First-principles data

Within r2SCAN+rVV10, In2BiSe in I41/amd is found to have an interband ε2 (3 eV) of 17 and an interband ε2 (5 eV) of 5.3.

Within r2SCAN+rVV10, monoclinic GeSiS$_3$ in P2$_1$/c is found to have an exfoliation energy of 17.1 meV/Å² and an exfoliation energy without the dispersion term of 3.92 meV/Å².

Within r2SCAN with HSE06 band edges, the Ca$_{\mathrm{Pd}}$ defect in orthorhombic Ba$_2$CaPd$_3$O$_6$ in Fmmm (16n site at (0.16, 0, 0.15), growth conditions most favorable to the defect) is found to have a formation energy with Fermi level at valence band top (charge 0) of 1.78 eV.

Within r2SCAN+rVV10, the (101) face of tetragonal Hg$_2$GeSe$_4$ in I$\bar{4}$ (remark: may be polar) is found to have a surface energy of 0.50 J/m².

monoclinic FeAsP in P2$_1$/c was studied in r2SCAN, where its bulk modulus equals 167 GPa.

tetragonal Mg$_2$ZnN$_2$ in I4/mmm was studied in r2SCAN, where its energy above hull equals 62 meV/atom, its cohesive energy equals 3.50 eV/atom and its density equals 3.97 g/cm³.

orthorhombic SrZnP$_{14}$ in Pnma was studied in HSE06, where its calculated band gap with spin-orbit coupling equals 1.80 eV.

rhombohedral Ti$_2$V$_2$Mo$_3$ in R$\bar{3}$m was studied in r2SCAN, where its volume equals 15.3 Å³ per atom.

cubic Tl$_7$Ag$_{36}$Te$_{22}$ in Fm$\bar{3}$m was studied in r2SCAN+rVV10, where its formation energy equals -0.14 eV per atom.

Within r2SCAN+U, monoclinic Sr$_3$CoSb$_2$O$_9$ in C2/m is found to have an electron density of states mass of 0.42 m_e, an effective density of conduction states at 300 K of 6.7e+18 per cm³, a distance to the next conduction band of its spin of 1.34 eV, a hole mass of 10 m_e, a hole density of states mass of 8.5 m_e and an effective density of valence states at 300 K of 6.2e+20 per cm³.

orthorhombic S in Fddd was studied in r2SCAN+rVV10, where its calculated band gap equals 1.76 eV. Experiment gives S (orthorhombic, Fddd) a band gap of 2.6 eV.

Within SCAN, tetragonal C$_5$H$_{12}$S$_4$ in I$\bar{4}$ (remark: doubtful) is found to have a hole mass (harmonic mean over directions) of 3.323 m_e.